Simulation summary

Within r2SCAN with HSE06's shift, glassy In0.62Zn0.24Al0.14Ox (remark: a learned potential made the glass) is found to have a n(633 nm) of 2.063. Within r2SCAN with HSE06's shift, amorphous In53Sn27Zn20 oxide (remark: a learned potential made the glass) is found to have a n(633 nm) of 2.115. Within r2SCAN with HSE06's shift, amorphous Si47C30N17H6 at 2.497 g/cm³ (remark: a learned potential made the glass; this method failed a lab check: refractive index) is found to have a n(633 nm) of 2.606. Within r2SCAN with HSE06's shift, amorphous Zn56Si24In12Ga8 oxide (remark: a learned potential made the glass) is found to have a n(633 nm) of 1.840. Within r2SCAN with HSE06's shift, glassy Ga0.46Zn0.32Mg0.22Ox (remark: a learned potential made the glass) is found to have a n(633 nm) of 1.873. glassy Si0.409C0.295N0.295:H (12 at.% H, 2.905 g/cm3) was studied in r2SCAN with HSE06's shift (remark: a learned potential made the glass; this method failed a lab check: refractive index), where its n(633 nm) equals 2.472. amorphous Si68C17N15 at 2.646 g/cm³ was studied in r2SCAN with HSE06's shift (remark: a learned potential made the glass; this method failed a lab check: refractive index), where its n(633 nm) equals 3.598. glassy silicon-nitrogen (51 at.% Si and 49 at.% N, 2.488 g/cm3) was studied in r2SCAN with HSE06's shift (remark: a learned potential made the glass; this method failed a lab check: refractive index), where its n(633 nm) equals 2.410. Within r2SCAN with HSE06's shift, amorphous In52Sn28Zn20 oxide (remark: a learned potential made the glass) is found to have a n(633 nm) of 2.096.